1. monoclinic Li5IrO4 in C2/m: HSE12s calculated band gap Eg 1.88 eV
2. tetragonal KAgSe in P4/nmm: hybrid DFT (HSE06) calculated band gap Eg 1.38 eV
3. orthorhombic CaCuScTe3 in Cmcm: hybrid DFT (HSE06) calculated band gap Eg 0.86 eV
4. orthorhombic SnAs2Te4 in Cmcm: r2SCAN+rVV10 calculated band gap Eg 0.00 eV
5. orthorhombic SrLaAuTe3 in Cmcm: hybrid DFT (HSE06) calculated band gap Eg 1.42 eV
6. orthorhombic Pd3CuZn in Cmcm: DFT (r2SCAN) calculated band gap Eg 0.00 eV
7. orthorhombic In2GaBSb4 in Pmm2: r2SCAN+SOC calculated band gap Eg 0.00 eV
8. Ba2ZrTiN4 in P4mm: HSE03 calculated band gap Eg 1.72 eV
9. orthorhombic RbNaCaCl4 in Imma: hybrid DFT (HSE06) calculated band gap Eg 6.09 eV
10. monoclinic HfTaSe3Te in Pm: r2SCAN+rVV10 calculated band gap Eg 0.00 eV
11. tetragonal K3Mn2Cl7 in I4/mmm: hybrid DFT (HSE06) calculated band gap Eg 5.46 eV
12. C10H6N2O4S2 in P21/c: hybrid DFT (HSE06) calculated band gap Eg 1.82 eV
13. trigonal K8Li8Pb7SnF48 in P312: PBE0 calculated band gap Eg 6.71 eV
14. rhombohedral AsI3 in R-3: revPBE (remark: it relaxed far from the starting structure) calculated band gap Eg 2.56 eV; vs measured: band gap = 2.31 eV (90 K, indirect, optical absorption)
15. monoclinic Na2UPuTe4 in P2/m: hybrid DFT (HSE06) calculated band gap Eg 0.65 eV
16. Sn3TeSe5 in R3, on the lattice of Pt3TeSe5: HSE06+D3(BJ) calculated band gap Eg 0.00 eV
17. NaCe5Te8 in I-4: hybrid DFT (HSE06) calculated band gap Eg 1.70 eV
18. tetragonal NaCuHgSnS4 in I-4: r2SCAN+SOC calculated band gap Eg 0.43 eV
19. RbAcNb2O7 in P4/mmm: DFT (r2SCAN) calculated band gap Eg 2.07 eV
20. orthorhombic Zr3NiRh2 in Cmmm: DFT (r2SCAN) calculated band gap Eg 0.00 eV
21. tetragonal Al3Mo2Cu in P4/mmm, +2% biaxial strain in the (001) plane: hybrid DFT (HSE06) calculated band gap Eg 0.00 eV
22. HfTi3MoS10 in P3m1: hybrid DFT (HSE06) calculated band gap Eg 0.00 eV
23. cubic TaCu3Po4 in P-43m: hybrid DFT (HSE06) calculated band gap Eg 1.36 eV
24. triclinic C6H4ClN3 in P-1, at 1.5 GPa: B3PW91 calculated band gap Eg 4.08 eV
25. La6As5F in C2/m: r2SCAN+rVV10 calculated band gap Eg 0.00 eV
26. tetragonal ordered Sn0.25Si0.25Ge0.5 in P-4m2, at 2 GPa: hybrid DFT (HSE06) calculated band gap Eg 0.71 eV
27. monoclinic Ti2VCl6 in C2/m: hybrid DFT (HSE06) calculated band gap Eg 2.67 eV
28. tetragonal MoOI4 in I4/m: hybrid DFT (HSE06) calculated band gap Eg 0.00 eV
29. triclinic C10H12I2N2 in P-1: r2SCAN+rVV10 calculated band gap Eg 2.61 eV
30. orthorhombic La4FeSb2S10 in Pbcm: r2SCAN0 calculated band gap Eg 3.11 eV; vs measured: La4FeSb2S10 (phase not stated): optical gap = 1.0 eV
31. Ba2PdPtAu6 in C2/m: hybrid DFT (HSE06) calculated band gap Eg 0.00 eV
32. tetragonal Rh5TlAl4 in P4/mmm, +2.4% shear strain between [100] and [001]: HSE03 calculated band gap Eg 0.00 eV